DFT results

formula	symmetry	theory	result
tetragonal Ca$_{3}$Cu$_{2}$O$_{4}$F$_{2}$	I4/mmm	DFT-r2SCAN	electron DOS mass m$_{de}$ 3.6 m₀; N$_{C}$ (300 K) 1.7e+20 cm⁻³; separation between the lowest conduction band and the next one of the same spin 0.00 eV; hole effective mass 0.50 m₀; m$_{dh}$* 3.5 m₀; effective DOS N$_{v}$ (T = 300 K) 1.6e+20 cm⁻³
trigonal Na$_{2}$HfBr$_{6}$	P-31m	r2SCAN+rVV10	electron DOS mass m$_{de}$ 10 m₀; N$_{C}$ (300 K) 8.3e+20 cm⁻³; energy separation to the next conduction band 0.00 eV; hole effective mass 1.3 m₀; m$_{dh}$* 2.3 m₀; effective DOS N$_{v}$ (T = 300 K) 8.9e+19 cm⁻³
monoclinic La$_{3}$Cr$_{4}$AmO$_{12}$	Pm	r2SCAN+U	electron DOS mass m$_{de}$ 7.1 m₀; N$_{C}$ (300 K) 4.7e+20 cm⁻³; separation between the lowest conduction band and the next one of the same spin 1.58 eV; exchange splitting between the conduction band minima of the two spin channels 1.65 eV; hole effective mass 25 m₀; m$_{dh}$* 9.6 m₀
Cs2TiI2Br4	I4/mmm	r2SCAN+rVV10	electron DOS mass m$_{de}$ 5.1 m₀; N$_{C}$ (300 K) 2.9e+20 cm⁻³; energy separation to the next conduction band 0.00 eV; hole effective mass 1.2 m₀; m$_{dh}$* 2.8 m₀; effective DOS N$_{v}$ (T = 300 K) 1.2e+20 cm⁻³
triclinic FeP$_{3}$	P-1	DFT-r2SCAN	electron DOS mass m$_{de}$ 3.0 m₀; N$_{C}$ (300 K) 1.3e+20 cm⁻³; energy separation to the next conduction band 0.23 eV; hole effective mass 2.7 m₀; m$_{dh}$* 3.4 m₀; effective DOS N$_{v}$ (T = 300 K) 1.6e+20 cm⁻³
K2MgSnPo4	I-42m	r2SCAN+rVV10	electron DOS mass m$_{de}$ 0.31 m₀; N$_{C}$ (300 K) 4.3e+18 cm⁻³; energy separation to the next conduction band 2.04 eV; hole effective mass 0.67 m₀; m$_{dh}$* 2.0 m₀; effective DOS N$_{v}$ (T = 300 K) 7.3e+19 cm⁻³
SnHgAg2Te3S	Cm	r2SCAN+rVV10	electron DOS mass m$_{de}$ 0.11 m₀; N$_{C}$ (300 K) 9e+17 cm⁻³; energy separation to the next conduction band 1.39 eV; hole effective mass 0.50 m₀; m$_{dh}$* 1.1 m₀; effective DOS N$_{v}$ (T = 300 K) 3e+19 cm⁻³
CaLaAl3O7	Cmm2	DFT-r2SCAN	electron DOS mass m$_{de}$ 0.53 m₀; N$_{C}$ (300 K) 9.8e+18 cm⁻³; energy separation to the next conduction band 0.43 eV; hole effective mass 4.2 m₀; m$_{dh}$* 6.6 m₀; effective DOS N$_{v}$ (T = 300 K) 4.2e+20 cm⁻³
tetragonal BaNd$_{2}$FeS$_{5}$	I4/mcm	DFT-r2SCAN	electron DOS mass m$_{de}$ 6.4 m₀; N$_{C}$ (300 K) 4.1e+20 cm⁻³; separation between the lowest conduction band and the next one of the same spin 0.02 eV; hole effective mass 3.7 m₀; m$_{dh}$* 3.9 m₀; effective DOS N$_{v}$ (T = 300 K) 1.9e+20 cm⁻³
CsK2InBr4	P2/m	r2SCAN+rVV10	electron DOS mass m$_{de}$ 0.70 m₀; N$_{C}$ (300 K) 1.5e+19 cm⁻³; energy separation to the next conduction band 0.83 eV; hole effective mass 3.4 m₀; m$_{dh}$* 5.9 m₀; effective DOS N$_{v}$ (T = 300 K) 3.6e+20 cm⁻³
orthorhombic C$_{6}$H$_{4}$Cu$_{2}$N$_{2}$S$_{2}$	Ama2	r2SCAN+rVV10	electron DOS mass m$_{de}$ 1.8 m₀; N$_{C}$ (300 K) 6e+19 cm⁻³; energy separation to the next conduction band 0.03 eV; hole effective mass 1.2 m₀; m$_{dh}$* 2.0 m₀; effective DOS N$_{v}$ (T = 300 K) 7.2e+19 cm⁻³
CsTl2TmCl6	R3	r2SCAN+rVV10	electron DOS mass m$_{de}$ 2.9 m₀; N$_{C}$ (300 K) 1.2e+20 cm⁻³; energy separation to the next conduction band 0.28 eV; hole effective mass 4.6 m₀; m$_{dh}$* 7.5 m₀; effective DOS N$_{v}$ (T = 300 K) 5.1e+20 cm⁻³
monoclinic Li$_{2}$PbThS$_{4}$	P2/m	DFT-r2SCAN	electron DOS mass m$_{de}$ 1.5 m₀; N$_{C}$ (300 K) 4.4e+19 cm⁻³; energy separation to the next conduction band 0.43 eV; hole effective mass 0.86 m₀; m$_{dh}$* 2.3 m₀; effective DOS N$_{v}$ (T = 300 K) 8.6e+19 cm⁻³
monoclinic FrMnF$_{4}$·2H$_{2}$O	C2/c	r2SCAN+U	electron DOS mass m$_{de}$ 16 m₀; N$_{C}$ (300 K) 1.6e+21 cm⁻³; separation between the lowest conduction band and the next one of the same spin 0.00 eV; exchange splitting between the conduction band minima of the two spin channels 1.97 eV; hole effective mass 11 m₀; m$_{dh}$* 5.6 m₀
monoclinic C$_{21}$H$_{15}$FO$_{2}$S	P2$_{1}$	r2SCAN+rVV10	electron DOS mass m$_{de}$ 5.3 m₀; N$_{C}$ (300 K) 3.1e+20 cm⁻³; energy separation to the next conduction band 0.01 eV; hole effective mass 4.1 m₀; m$_{dh}$* 4.4 m₀; effective DOS N$_{v}$ (T = 300 K) 2.3e+20 cm⁻³
CaGa2VO6	C2/c	r2SCAN+U	electron DOS mass m$_{de}$ 16 m₀; N$_{C}$ (300 K) 1.6e+21 cm⁻³; separation between the lowest conduction band and the next one of the same spin 0.00 eV; hole effective mass 22 m₀; m$_{dh}$* 15 m₀; effective DOS N$_{v}$ (T = 300 K) 1.5e+21 cm⁻³
triclinic C$_{8}$H$_{18}$MnN$_{16}$O$_{6}$	P-1	r2SCAN+rVV10	electron DOS mass m$_{de}$ 8.5 m₀; N$_{C}$ (300 K) 6.2e+20 cm⁻³; separation between the lowest conduction band and the next one of the same spin 0.00 eV; exchange splitting between the conduction band minima of the two spin channels 0.01 eV; m$_{dh}$* 10 m₀; effective DOS N$_{v}$ (T = 300 K) 8.2e+20 cm⁻³
orthorhombic potassium tetrafluorogallate (KGaF$_{4}$)	Pnma	DFT-r2SCAN	electron DOS mass m$_{de}$ 0.59 m₀; N$_{C}$ (300 K) 1.1e+19 cm⁻³; energy separation to the next conduction band 0.52 eV; hole effective mass 8.6 m₀; m$_{dh}$* 15 m₀; effective DOS N$_{v}$ (T = 300 K) 1.4e+21 cm⁻³
monoclinic KPb$_{2}$P$_{5}$O$_{15}$	Pc	DFT-r2SCAN	electron DOS mass m$_{de}$ 1.4 m₀; N$_{C}$ (300 K) 4e+19 cm⁻³; energy separation to the next conduction band 0.51 eV; hole effective mass 3.8 m₀; m$_{dh}$* 4.7 m₀; effective DOS N$_{v}$ (T = 300 K) 2.6e+20 cm⁻³
Tl3PaF8	Pm-3m	DFT-r2SCAN	electron DOS mass m$_{de}$ 5.6 m₀; N$_{C}$ (300 K) 3.3e+20 cm⁻³; energy separation to the next conduction band 0.00 eV; hole effective mass 3.2 m₀; m$_{dh}$* 7.0 m₀; effective DOS N$_{v}$ (T = 300 K) 4.7e+20 cm⁻³
Rb2RhCl4F2	C2/m	r2SCAN+rVV10	electron DOS mass m$_{de}$ 4.3 m₀; N$_{C}$ (300 K) 2.2e+20 cm⁻³; separation between the lowest conduction band and the next one of the same spin 1.71 eV; exchange splitting between the conduction band minima of the two spin channels 1.50 eV; hole effective mass 6.6 m₀; m$_{dh}$* 3.9 m₀
monoclinic RbCeCoO$_{4}$	P2$_{1}$/m	r2SCAN+U	electron DOS mass m$_{de}$ 28 m₀; N$_{C}$ (300 K) 3.8e+21 cm⁻³; separation between the lowest conduction band and the next one of the same spin 0.02 eV; hole effective mass 12 m₀; m$_{dh}$* 12 m₀; effective DOS N$_{v}$ (T = 300 K) 1.1e+21 cm⁻³
SrCoHf2N4	Cmcm	DFT-r2SCAN	electron DOS mass m$_{de}$ 1.7 m₀; N$_{C}$ (300 K) 5.6e+19 cm⁻³; separation between the lowest conduction band and the next one of the same spin 0.00 eV; hole effective mass 2.8 m₀; m$_{dh}$* 4.9 m₀; effective DOS N$_{v}$ (T = 300 K) 2.7e+20 cm⁻³
orthorhombic La$_{2}$PdTe$_{3}$	Pnma	r2SCAN+rVV10	electron DOS mass m$_{de}$ 1.1 m₀; N$_{C}$ (300 K) 3.1e+19 cm⁻³; energy separation to the next conduction band 0.00 eV; hole effective mass 0.53 m₀; m$_{dh}$* 0.97 m₀; effective DOS N$_{v}$ (T = 300 K) 2.4e+19 cm⁻³